Simulation summary

ZnTiMo(PO4)3 (space group R3c) by r²SCAN+U → m*_DOS (electrons) 25 mₑ, effective DOS Nc (T = 300 K) 3.2e+21 per cm³, energy of the next same-spin conduction band above the lowest conduction band 0.03 eV, hole DOS effective mass 30 mₑ, valence band effective density of states Nv at room temperature 4.1e+21 per cm³, ΔE to next VB (same spin) 0.00 eV
W3Te2Se4 (space group P-6m2) by r²SCAN+rVV10 → m*_DOS (electrons) 1.9 mₑ, effective DOS Nc (T = 300 K) 6.4e+19 per cm³, energy of the next conduction band above the lowest one 0.00 eV, hole effective mass 0.88 mₑ, hole DOS effective mass 1.7 mₑ, valence band effective density of states Nv at room temperature 5.6e+19 per cm³